Ge3Si13 [P1] by an optimally tuned hybrid (PBE-based, with a spin-orbit correction) -> theoretical lowest direct band gap minus fundamental band gap from the optimally tuned hybrid 0.33 eV
LiZnPS₄ [I-4, no. 82] by an optimally tuned hybrid (PBE-based, with a spin-orbit correction) -> theoretical lowest direct band gap minus fundamental band gap from the optimally tuned hybrid 0.46 eV